When CsRb2Ir3O6 (Cm) is calculated with PBEsol, the cell volume V (Z = 2) is 339.9 Å³.
When Cs2SnBr5Cl (I4mm) is calculated with r2SCAN+rVV10, the cell volume (18 atoms) is 614.0 Å³.
When cubic strontium tin oxide is calculated with SevenNet-l3i5 (machine-learned potential), the unit cell volume is 69.50 Å³, the number of formula units Z is 1 and the volume per atom is 13.90 Å³.
We ran BEEF-vdW on YRuZn (P-6m2) and found that its unit-cell volume (3 atoms) is 58.79 Å³ and its volume per atom is 19.60 Å³.
We ran r2SCAN on LuMoGe (Pnma) and found that its volume of the conventional unit cell (Z = 8) is 448.1 Å³.
We ran r2SCAN on TiSn3Ge4O12 (P-1) and found that its cell volume V is 608.8 Å³, its number of atoms in the cell is 40 and its volume per atom is 15.22 Å³.
We ran HSE06 on A15 Ta3Pt and found that its conventional cell volume is 137.5 Å³, its number of atoms in the cell is 8 and its volume per atom is 17.19 Å³.
We ran MACE-MPA-0+D3(BJ) (machine-learned potential) on BiInTa2Se8 (P2) and found that its unit cell volume (12 atoms) is 296.7 Å³.
When AgGaGeSe4 (I-4) is calculated with r2SCAN, the cell volume is 357.0 Å³, the number of atoms in the cell is 14 and the volume per atom is 25.50 Å³.
When LaAu3Al (P63/mmc) is calculated with r2SCAN, the volume of the unit cell (10 atoms) is 214.2 Å³ and the volume per atom is 21.42 Å³.
We ran r2SCAN on HfZr2TiSi4 (Pm) and found that its cell volume V is 268.4 Å³ and its number of formula units Z is 2.
When InGa2As2Bi (P3m1) is calculated with PBE, the unit cell volume is 172.9 Å³, the number of formula units Z is 1 and the volume per atom is 28.81 Å³.
We ran rVV10 on GeBi3SbSe7 (P3m1) and found that its unit cell volume (Z = 1) is 342.2 Å³.
When Sr4As2HBr (R-3m) is calculated with TPSS, the volume of the conventional unit cell (hexagonal axes, 24 atoms) is 731.7 Å³.
When rock-salt scandium monoantimonide is calculated with r2SCAN, the volume of the unit cell is 203.7 Å³ and the number of formula units Z is 4.
We ran PBEsol on B2 AuZn (Pm-3m) and found that its cell volume V is 30.61 Å³ and its number of formula units Z is 1.